Calculated properties

Formula; Space group; Theory; Result
rhombohedral Bi2PbSnO6; R-3, No. 148; MACE-MPA-0 (machine-learned potential); "unit cell volume (hexagonal axes) 512.3 Å³; number of formula units Z 3; volume per atom 17.08 Å³"
monoclinic RuNiSi2; P21, No. 4; DFT-PBEsol; "unit cell volume (Z = 2) 95.68 Å³; volume per atom 11.96 Å³"